First-principles data

| Compound | Symmetry | Theory | Result |
|---|---|---|---|
| L12 NbZn3 | Pm-3m | hybrid DFT (HSE06) | conventional cell volume 60.52 Å³; number of atoms in the cell 4 |
| CuPt-ordered GaAlAs2 | R3m, rhombohedral | DFT (PBEsol) | volume of the conventional unit cell (hexagonal axes) 273.7 Å³; number of formula units Z 3 |
| TiRuAl2 | F-43m, cubic | DFT (r2SCAN) | unit cell volume (Z = 4) 228.9 Å³ |
| K2Ra2BaO4 | C2/m, monoclinic | DFT (r2SCAN) | conventional cell volume 434.5 Å³; number of formula units Z 2 |
| K2PbSnH6 | P4/mmm, tetragonal | DFT (r2SCAN) | cell volume 171.0 Å³; number of atoms in the cell 10 |
| Ta2CN | Pmm2 | MACE-MPA-0 (machine-learned potential) | unit-cell volume 44.99 Å³; number of formula units Z 1 |
| face-centered cubic rhodium metal | - | DFT (LDA) | unit cell volume (4 atoms) 53.16 Å³ |
| In3Ga2AlSb6 | P-4m2 | DFT (LDA) | cell volume V 370.8 Å³; number of atoms in the cell 12 |
| SrPtAlGaSi | C2, monoclinic | DFT (PBEsol) | volume of the conventional unit cell (Z = 2) 194.6 Å³; volume per atom 19.46 Å³ |
| BeMn3O4 | Pmn2_1, orthorhombic | r2SCAN+U | cell volume V (Z = 2) 181.0 Å³ |
| RbAgSe | P4/nmm, tetragonal | r2SCAN+SOC | volume of the conventional unit cell (Z = 2) 169.7 Å³ |
| Cs2AuInI6 | P4/mmm | PET-OMat-S (machine-learned potential) | volume of the conventional unit cell 431.6 Å³; number of atoms in the cell 10 |
| Ba2Au6SnSi | R-3m | DFT (r2SCAN) | unit-cell volume (hexagonal axes) 752.7 Å³; number of formula units Z 3 |
| CsLiHgSe2 | I-4m2, tetragonal | DFT (PBEsol) | volume of the unit cell (10 atoms) 275.9 Å³ |
| Nd5Fe6Bi18 | F-43m, cubic | DFT (PBE) | unit cell volume (Z = 4) 3147 Å³ |
| NbRu3Al2 | P-3m1, trigonal | DFT (PBE) | conventional cell volume 86.25 Å³; number of formula units Z 1 |